## La3Ga4Al4 (space group Immm)
r2SCAN meta-GGA results
conventional cell volume: 493.7 Å³
number of formula units Z: 2

## tetragonal Ca2AuSb (space group P4/mmm, no. 123)
AM05 results
volume of the unit cell: 101.9 Å³
number of formula units Z: 1
volume per atom: 25.47 Å³

## tetragonal EuIr4In2Ge4 (space group I-42m, no. 121)
r2SCAN meta-GGA results
conventional cell volume: 419.8 Å³
number of atoms in the cell: 22

## CdHg4SeTe4 (space group Imm2)
DFT (PBEsol) results
volume of the conventional unit cell: 663.4 Å³
number of formula units Z: 2

## triclinic Zn4TiO5 (space group P-1, no. 2)
r2SCAN+U results
cell volume: 916.8 Å³
number of formula units Z: 8

## hexagonal InAlO3 (space group P63/mmc, no. 194)
r2SCAN meta-GGA results
unit-cell volume: 108.7 Å³
number of atoms in the cell: 10

## cubic Ba2MgMoO6 (space group Fm-3m, no. 225)
HSE06 hybrid DFT results
volume of the conventional unit cell (40 atoms): 526.5 Å³

## CuPt-ordered Ga2PAs (space group R3m, no. 160)
GFN1-xTB (tight binding) results
cell volume (hexagonal axes): 278.0 Å³
number of formula units Z: 3
volume per atom: 23.16 Å³

## tetragonal La10MgCd (space group I4/mmm, no. 139)
HSE06 hybrid DFT results
unit cell volume: 869.4 Å³
number of formula units Z: 2
volume per atom: 36.23 Å³

## tetragonal Cd3STe2 (space group I-4m2, no. 119)
Stillinger-Weber (force field) results
volume of the unit cell: 368.7 Å³
number of formula units Z: 2

## orthorhombic Li2TiO3 (space group Immm, no. 71)
DFT (PBEsol) results
cell volume V (Z = 2): 101.9 Å³

## rhombohedral BaZnTh2N4 (space group R-3m, no. 166)
r2SCAN+rVV10 results
volume of the unit cell (hexagonal axes, 24 atoms): 489.1 Å³

## monoclinic Ti3VC2N2 (space group Cm, no. 8)
MACE-MPA-0 (machine-learned potential) results
unit-cell volume (Z = 2): 152.8 Å³

## tetragonal TiHfCO (space group P4/mmm, no. 123)
DFT-LDA results
volume of the unit cell (Z = 1): 41.90 Å³

## KBaP5 (space group Imm2)
r2SCAN+rVV10 results
cell volume V: 404.5 Å³
number of atoms in the cell: 14

## tetragonal Ag2HgGeTe4 (space group I-42m, no. 121)
vdW-DF results
cell volume (Z = 2): 559.0 Å³

## gamma-TiAl (space group P4/mmm)
MEAM (force field) results
volume of the unit cell (2 atoms): 33.09 Å³
volume per atom: 16.55 Å³

## InAlSe2 (space group I4/mcm)
r2SCAN meta-GGA results
cell volume V (16 atoms): 416.5 Å³

## Al5P2As3 (space group C2)
HSE06 hybrid DFT results
cell volume (20 atoms): 438.5 Å³

## cubic WAs2 (space group Pa-3, no. 205)
r2SCAN meta-GGA results
conventional cell volume: 236.9 Å³
number of atoms in the cell: 12

## rhombohedral V2O3
PET-OMat-S (machine-learned potential) results
unit cell volume (hexagonal axes, Z = 6): 321.7 Å³

## monoclinic Li3Cd2Fe3S8 (space group Cc, no. 9)
r2SCAN+rVV10 results
conventional cell volume (64 atoms): 1336 Å³

## trigonal Pd9InSb2 (space group P-3m1, no. 164)
DFT (PBEsol) results
volume of the conventional unit cell: 188.9 Å³
number of atoms in the cell: 12

## tetragonal In2GeS (space group I-42d, no. 122)
r2SCAN+rVV10 results
volume of the conventional unit cell: 438.4 Å³
number of formula units Z: 4